Computed values

[r²SCAN+rVV10 with HSE06 band edges] AgZn2InTe4 in I-42m, No. 121, zinc-on-indium antisite defect (Zn_In): charge-state transition level (0/-) referenced to the VBM = 0.05 eV, charge-state transition level (0/-) under the CBM = 1.48 eV
[r²SCAN+rVV10 with HSE06 band edges] BaLaAgSe2S in Cmcm, N on S's site: charge-state transition level (0/-) referenced to the VBM = 0.45 eV, charge-state transition level (0/-) under the CBM = 1.86 eV
[r²SCAN+rVV10 with HSE06 band edges] BiIn3S4 in Cc, No. 9, indium self-interstitial (In_i): charge-state transition level (+/0) referenced to the VBM = 1.19 eV, charge-state transition level (+/0) under the CBM = 0.01 eV
[HSE06] MgSn2O5 in Cmcm, interstitial Sn (remark: further charges may be stable): charge-state transition level (2+/+) referenced to the VBM = 3.41 eV, charge-state transition level (2+/+) under the CBM = 0.19 eV, charge-state transition level (+/0) referenced to the VBM = 3.55 eV, charge-state transition level (+/0) under the CBM = 0.05 eV